Calculated properties

We ran DFT (r2SCAN) on Sr₂Ni₂Cu₁₅ in R-3m, #166 and found that its 4d-projected local density of states at the Fermi level per eV per strontium atom is 0.37, its 3d-projected local density of states at the Fermi level per eV per nickel atom is 0.92 and its 3d-projected local density of states at the Fermi level per eV per copper atom is 0.093.

When Ti₈S₃ in C2/m, #12 is calculated with DFT (r2SCAN), the density of states at the Fermi energy is 0.74 per eV per atom.

When Mn5Si3-type Zr₅Si₃ is calculated with DFT (r2SCAN), the net magnetic moment μ is 0.00 μ_B/atom.

When Sr₄PbCl₁₀ in I4/m, #87 is calculated with r2SCAN+rVV10, the average volume of strontium atoms by Bader partitioning is 18.6 Å^3, the average volume of lead atoms by Bader partitioning is 23.3 Å^3 and the average volume of chlorine atoms by Bader partitioning is 31.2 Å^3.

When amorphous Hf–Lu–O–N (27.5 at.% Hf, 12.9 at.% Lu, 29.8 at.% O and 29.8 at.% N) is calculated with r2SCAN+rVV10 (remark: a learned potential made the glass), the electronic dielectric constant is 5.68 and the static permittivity εs is 21.2.

When Au₅In in P-62m, #189 is calculated with DFT-LDA, the min. optical phonon freq. at Γ (imag. as negative) is 61.44 cm⁻¹.

When the Ge/Si₀.₁₅₆₂₅Ge₀.₈₄₃₇₅ heterojunction, (001) orientation, at the in-plane lattice constant of Ge is calculated with HSE06+SOC, the band offset CBM(second layer) − CBM(first layer) is 0.028 eV, the band offset VBM(first layer) − VBM(second layer) is 0.100 eV, the calculated Eg(first layer) is 0.716 eV and the calculated Eg(second layer) is 0.844 eV.

When ZrCl₄ in P2/c, #13 is calculated with optB88-vdW, the formation energy per atom is -2.08 eV per atom. In the lab, it shows a formation enthalpy of -981.1 kJ/mol, or -2.034 eV/atom.

We ran hybrid DFT (HSE06) on Ba₄InIrO₈ in Cmmm, #65 and found that its calculated bandgap energy is 1.59 eV.

We ran DFT (r2SCAN) on CaNiAgGe in P4/nmm, #129 and found that its magnitude of CQ(Ni) is 2.64 MHz, its highest zero-field quadrupole resonance frequency of the Ni nuclei is 1.32 MHz, its zz component of the Ag electric-field-gradient tensor in its principal axis system is 11.9 ×10²¹ V/m², its η of the EFG at Ag is 0.00, its zz component of the Ge electric-field-gradient tensor in its principal axis system is 5.37 ×10²¹ V/m² and its η of the EFG at Ge is 0.00.

When TiW on amorphous ZrO2 is calculated with DFT (r2SCAN) (remark: a learned potential made the glass), the work function of the separated electrode is 3.69 eV and the ideal work of separation with unrelaxed surfaces is 4.07 J/m².

We ran r2SCAN+rVV10 on CsInTe2 in C2/c and found that its energy above hull (E_hull) is 0.0 meV/atom, its cohesive energy Ec is 3.02 eV per atom, its theoretical density is 4.87 g/cm3 and its SOC-corrected formation energy is -0.913 eV per atom.